{"formula": "Hg₂OBr", "sg": "C2/c", "xc": "r2SCAN+D4", "mass per unit volume [g/cc]": 9.59, "energy above the lowest-energy combination of other phases [meV/atom]": 14}
{"formula": "CaCu5-type Co₅La", "measured": "density = 8.03 g/cm³ (approximate)", "xc": "DFT-r2SCAN", "mass per unit volume [g/cc]": 8.19, "energy above the lowest-energy combination of other phases [meV/atom]": 71, "cohesive energy [eV/atom]": 4.53, "total DOS at the Fermi energy [per eV per atom]": 0.84}
{"formula": "CrSI", "sg": "P4₂/mmc", "xc": "DFT-r2SCAN", "mass per unit volume [g/cc]": 4.74, "energy above the lowest-energy combination of other phases [meV/atom]": 48, "cohesive energy [eV/atom]": 3.39}
{"formula": "Hf₂Sc₅C₂N₅", "sg": "R-3m", "case": "NM calculation", "xc": "DFT-r2SCAN", "mass per unit volume [g/cc]": 6.80, "cohesive energy [eV/atom]": 6.94, "total DOS at the Fermi energy [per eV per atom]": 0.07}
{"formula": "thallium barium niobium oxide TlBa₂Nb₃O₁₀", "sg": "P4/mmm", "xc": "DFT-r2SCAN", "mass per unit volume [g/cc]": 6.23, "energy above the lowest-energy combination of other phases [meV/atom]": 17, "cohesive energy [eV/atom]": 6.27}
{"formula": "Fe₄I₂Cl₁₃", "sg": "P-1", "xc": "r2SCAN+rVV10", "mass per unit volume [g/cc]": 3.22, "energy above the lowest-energy combination of other phases [meV/atom]": 30, "cohesive energy [eV/atom]": 3.05, "total DOS at the Fermi energy [per eV per atom]": 0.15}
{"formula": "orthorhombic AlFeO₃", "xc": "r2SCAN+U", "mass per unit volume [g/cc]": 4.39, "energy above the lowest-energy combination of other phases [meV/atom]": 21}
{"formula": "Mn₃AsS₂", "sg": "Immm", "xc": "DFT-r2SCAN", "mass per unit volume [g/cc]": 4.80, "cohesive energy [eV/atom]": 3.86, "total DOS at the Fermi energy [per eV per atom]": 0.207}
{"formula": "MgTaC2", "sg": "R-3m", "xc": "DFT-r2SCAN", "mass per unit volume [g/cc]": 8.23, "cohesive energy [eV/atom]": 6.22, "total DOS at the Fermi energy [per eV per atom]": 0.353}
{"formula": "zirconium chromium silicide ZrCrSi", "sg": "Pnma", "xc": "DFT-r2SCAN", "mass per unit volume [g/cc]": 5.77, "energy above the lowest-energy combination of other phases [meV/atom]": 25, "cohesive energy [eV/atom]": 5.25, "total DOS at the Fermi energy [per eV per atom]": 0.58}
{"formula": "lithium cadmium arsenide Li₆Cd₃As₄", "sg": "Pmm2", "xc": "DFT-r2SCAN", "mass per unit volume [g/cc]": 4.60, "energy above the lowest-energy combination of other phases [meV/atom]": 19, "cohesive energy [eV/atom]": 2.50}
{"formula": "nickel gallium antimonide Ni₃GaSb", "sg": "P-6m2", "measured": "Ni3GaSb (ε, hexagonal, P63/mmc): density = 8.56 g/cm³ (calculated from lattice parameters, X-ray density)", "xc": "DFT-r2SCAN", "mass per unit volume [g/cc]": 8.81, "energy above the lowest-energy combination of other phases [meV/atom]": -11, "cohesive energy [eV/atom]": 4.18, "total DOS at the Fermi energy [per eV per atom]": 0.46}